Simulation summary

| Compound | Symmetry | Theory | Result |
|---|---|---|---|
| BaHfAs₂ | R3̄m, No. 166 | PET-OMat-S (machine-learned potential) | cell volume (hexagonal axes, 12 atoms) 323.5 Å³ |
| SiO₂ | C2, No. 5 | PBEsol | unit-cell volume (Z = 8) 412.7 Å³ |
| MgCdSi₂As₄ | I4̄, No. 82 | r2SCAN | unit cell volume 378.4 Å³; number of formula units Z 2 |
| Pb₂HfS₄ | Cmce, No. 64 | r2SCAN+rVV10 | cell volume 696.4 Å³; number of formula units Z 4 |
| YIrB | P-6m2 | r2SCAN | cell volume (Z = 1) 49.80 Å³; volume per atom 16.60 Å³ |
| In₂SnPb | I4̄m2, No. 119 | r2SCAN+rVV10 | unit cell volume (Z = 2) 219.5 Å³ |
| LiLuZnF₆ | P312, No. 149 | r2SCAN | volume of the unit cell 107.3 Å³; number of formula units Z 1 |
| NiAu₃ | P4/mmm, No. 123 | AM05 | cell volume 61.96 Å³; number of formula units Z 1 |